Calculated properties

Sc3MgAg2 intermetallic (P4/mmm) by DFT (r2SCAN) -> plasma energy ħω_p 4.20 eV, Fermi velocity v_F (rms) 4.21 ×10⁵ m/s, ρ·λ 12.3 ×10⁻¹⁶ Ω m², lowest Drude plasma frequency 3.79 eV, largest principal value of ω_p 4.39 eV, product of bulk resistivity and mean free path (ρ_0λ) along the optimal axis 11.7 ×10⁻¹⁶ Ω m²
YPt6Ga4 intermetallic (P-6m2) by DFT (r2SCAN) -> plasma energy ħω_p 3.62 eV, Fermi velocity v_F (rms) 4.32 ×10⁵ m/s, ρ·λ 17.8 ×10⁻¹⁶ Ω m², lowest Drude plasma frequency 3.44 eV, largest principal value of ω_p 3.95 eV, product of bulk resistivity and mean free path (ρ_0λ) along the optimal axis 14.9 ×10⁻¹⁶ Ω m²